Compound  Symmetry  Case  Theory  Remark  Result  measured
monoclinic TaMgLi3O5  Cm  -  at 0 K, r²SCAN  -  max. clamped EO coefficient r_ij 6.82 pm/V; clamped Pockels figure of merit n³r maximised over direction 47.7 pm/V; maximum clamped n³r/ε (ε along the applied field) 1.44 pm/V  -
MnCrO4  Cmcm  -  r²SCAN  -  largest atom-resolved magnetic moment 3.79 μ_B; net magnetization 0.00 T; ferromagnetic stabilization energy relative to the lowest competing magnetic order -1 meV per magnetic atom  Mn0.5Cr0.5O2 (alloy, orthorhombically distorted rutile, CaCl2 type, Pnnm): saturation moment per atom = 0.107 μB
orthorhombic ordered Hf0.5Ti0.5O2  Pmn2_1  +1.5% [010] uniaxial strain  CHGNet 0.3.0 (machine-learned potential)  -  atomic volume 18.2 Å³ per atom  -
orthorhombic SbGaNAs  Pmm2  -  MACE-MPA-0 (machine-learned potential)  doubtful: it relaxed to a cell whose proportions differ from the given one's by over 8%  atomic volume 20.1 Å³ per atom  -
hexagonal LaTe  P6_3/mmc  -  GGA-PBE  -  volumetric mass density 6.41 g/cm^3; decomposition energy (negative if stable) 19 meV per atom; cohesive energy per atom 4.90 eV/atom; electronic density of states at the Fermi level N(E_F) 0.49 per eV per atom  LaTe (cubic, Fm-3m): density = 6.68 g/cm³ (theoretical density)
orthorhombic PdZrGe  Pnma  -  r²SCAN  -  volumetric mass density 8.73 g/cm^3; decomposition energy (negative if stable) -154 meV per atom; cohesive energy per atom 5.51 eV/atom; electronic density of states at the Fermi level N(E_F) 0.06 per eV per atom  -
rhombohedral GeSb2Se4  R3m  2D slab, 2L  LDA  -  cleaving energy 0.50 J m⁻²  -
rhombohedral ordered Sn0.5Si0.5C  R3m  -  GGA-PBE  -  atomic volume 13.4 Å³ per atom  -